We ran DFT (PBEsol) on Mn3Hg2O5 (I4/mmm, no. 139) and found that its conventional cell volume is 253.5 Å³, its number of atoms in the cell is 20 and its volume per atom is 12.68 Å³. When Ni3Mo (Pmmm, no. 47) is calculated with r2SCAN meta-GGA, the unit cell volume is 46.67 Å³, the number of atoms in the cell is 4 and the volume per atom is 11.67 Å³. When In2Cu4TiSc (P4/mmm, no. 123) is calculated with DFT (PBEsol), the unit cell volume (8 atoms) is 121.3 Å³. We ran DFT (PBE) on GeSiO4 (R-3m, no. 166) and found that its cell volume (hexagonal axes) is 690.8 Å³ and its number of formula units Z is 6. When Cm4Si3S12 (R3c) is calculated with r2SCAN meta-GGA, the unit-cell volume (hexagonal axes, 114 atoms) is 2487 Å³. When Al3Ga3Te2SeS3 (P31m, no. 157) is calculated with HSE06+D3(BJ), the cell volume V is 288.5 Å³ and the number of formula units Z is 1. We ran r2SCAN+rVV10 on ZrSeS2 (Pm) and found that its cell volume V is 174.6 Å³ and its number of atoms in the cell is 8. We ran DFT (PBEsol) on WGeSi (I4mm, no. 107) and found that its unit cell volume is 84.63 Å³ and its number of atoms in the cell is 6. We ran MACE-MPA-0 (machine-learned potential) on Sn4SrBa3O12 (P-42m, no. 111) and found that its unit cell volume is 288.8 Å³ and its number of formula units Z is 1. When AgTiF6 (P-1) is calculated with r2SCAN meta-GGA, the conventional cell volume is 110.8 Å³ and the number of atoms in the cell is 8. We ran r2SCAN+rVV10 on Bi3SbTe2 (P-3m1, no. 164) and found that its conventional cell volume is 1233 Å³ and its number of atoms in the cell is 36. When Pt5Ta (Cmmm, no. 65) is calculated with r2SCAN+SOC, the unit cell volume (Z = 2) is 186.2 Å³.